Within r2SCAN meta-GGA, orthorhombic Sc₃SeS₂ (No. 71) is found to have a 633 nm reflectivity contrast between light polarizations of 3 points, an avg. imaginary dielectric constant from band-to-band transitions (800–2500 nm) of 19.9, a mean absorption cross section per unit volume of a small sphere in water at wavelengths from 700 to 1350 nm of 5.6 μm² per μm³ and a mean absorption cross section per unit volume of a small sphere in water at wavelengths from 400 to 700 nm of 48.8 μm² per μm³.